Simulation summary

crystal; symmetry; theory; result
tetragonal CaZn2GaSi (calcium zinc gallium silicide); I4mm, no. 107; HSE06 hybrid DFT; volume of the unit cell (Z = 2) 187.0 Å³
orthorhombic V3OF5; Pmn2_1, no. 31; r2SCAN meta-GGA; "cell volume 212.0 Å³; number of atoms in the cell 18; volume per atom 11.78 Å³"
KSn2Sb2; R-3m; r²SCAN+rVV10; "volume of the unit cell (hexagonal axes) 497.4 Å³; number of formula units Z 3"
triclinic AgAuGa2Se8 (silver gold gallium selenide); P-1, no. 2; DFT (PBEsol); unit cell volume (12 atoms) 253.0 Å³
monoclinic Li3Ni4TiO8 (lithium nickel titanium oxide); C2/m, no. 12; r2SCAN meta-GGA; unit cell volume (32 atoms) 279.7 Å³
chalcopyrite AgInSe2; -; DFT (PBEsol); volume of the conventional unit cell (16 atoms) 435.8 Å³
Zn3WN4; Pmn21; r²SCAN+rVV10; "conventional cell volume 193.1 Å³; number of atoms in the cell 16; volume per atom 12.07 Å³"
tetragonal CaBeB2O5; I-4, no. 82; r2SCAN meta-GGA; unit cell volume (Z = 2) 252.4 Å³